Calculated properties

LiScNbCoCu2Al3 (Pm) by BEEF-vdW => cell volume 138.7 Å³, number of atoms in the cell 9
Al2GaPAs2 (Imm2) by PET-OMat-S (machine-learned potential) => cell volume 271.8 Å³, number of atoms in the cell 12, volume per atom 22.65 Å³
NiSbV (F-43m) by DFT-PBE => cell volume 204.8 Å³, number of formula units Z 4
Zr3HfCr2N6 (P-62m) by DFT-PBEsol => cell volume 126.4 Å³, number of formula units Z 1, volume per atom 10.53 Å³
Zr3WO8 (P1) by DFT-PBEsol => cell volume 135.2 Å³, number of formula units Z 1
B2 CuSc (Pm-3m) by DFT (LDA) => cell volume 31.97 Å³, number of atoms in the cell 2, volume per atom 15.98 Å³
O6SnSr2Ti (I4/m) by PET-MAD-S 1.6 (machine-learned potential) => cell volume (Z = 2) 252.0 Å³
HgLiRbTe2 (Pnma) by HSE06+D3 => cell volume (Z = 4) 593.4 Å³
IrNi4W (F-43m) by DFT-PBEsol => cell volume 276.8 Å³, number of atoms in the cell 24, volume per atom 11.54 Å³
CNNb2 (P3m1) by DFT-PBEsol => cell volume (Z = 1) 53.37 Å³, volume per atom 13.34 Å³
Al3Ru4Ti (I4/mmm) by rVV10 => cell volume 225.4 Å³, number of atoms in the cell 16
GeNi4Y (Cmmm) by DFT-r2SCAN => cell volume (Z = 2) 164.7 Å³
HgS (P6_3mc) by PET-MAD-S 1.6 (machine-learned potential) => cell volume (12 atoms) 313.7 Å³, volume per atom 26.14 Å³
Co4FeIr2 (Amm2) by DFT-r2SCAN => cell volume (Z = 4) 340.4 Å³, volume per atom 12.16 Å³
HfRe2 (P63/mmc) by DFT-PBEsol => cell volume 201.8 Å³, number of atoms in the cell 12
B2ClY2 (P-6m2) by DFT-r2SCAN => cell volume 78.50 Å³, number of formula units Z 1, volume per atom 15.70 Å³
L21 Ag2GdIn by DFT-r2SCAN => cell volume 342.3 Å³, number of atoms in the cell 16
Co4NiPd2 (R3m) by DFT-r2SCAN => cell volume (hexagonal axes, Z = 3) 254.6 Å³
LaPdGa2 (Cmcm) by DFT-PBEsol => cell volume 331.6 Å³, number of atoms in the cell 16
Sc9Ni2Pd (Immm) by optB88-vdW => cell volume (24 atoms) 475.1 Å³
Al2O7Sb2Sr (R32) by r2SCAN+rVV10 => cell volume (hexagonal axes) 572.4 Å³, number of atoms in the cell 36
La2MnAgC (P4/mmm) by DFT-r2SCAN => cell volume 113.2 Å³, number of formula units Z 1
Nb4CuTe8 (F-43m) by DFT-PBEsol => cell volume 1321 Å³, number of atoms in the cell 52
ferroelectric LiNbO3 (R3c) by PET-OMat-S+D3(BJ) (machine-learned potential) => cell volume (hexagonal axes, Z = 6) 321.6 Å³, volume per atom 10.72 Å³